DFT results

Mg14FeAlO16 (space group Pmmm) / r2SCAN+U / magnetic moment per formula unit: 0.00 μB
ruthenium rhodium hydride (Ru3Rh3H4) (space group R-3m) / r²SCAN (remark: the magnetic order is undecided) / magnetic moment per formula unit: 0.00 μB
LiMnRhO4 (space group Imma) / r²SCAN / magnetic moment per formula unit: 0.00 μB
Co-Al compound Co3Al (space group Fm-3m) / MS-PBEl / magnetic moment per formula unit: 4.62 μB
V-Ru-Fe compound V5RuFe4 (space group P4/mmm) / TM / magnetic moment per formula unit: 3.71 μB
Fe2CoPdNi4 (space group P4/mmm) / r²SCAN (remark: another spin order may be lower) / magnetic moment per formula unit: 11.18 μB
Co-Ag-Ru compound Co4AgRu5 (space group P4/mmm) / r²SCAN (remark: doubtful; another spin order may be lower) / magnetic moment per formula unit: 9.44 μB
tetragonal Ta5Si3 / r2SCAN+rVV10 / magnetic moment per formula unit: 0.00 μB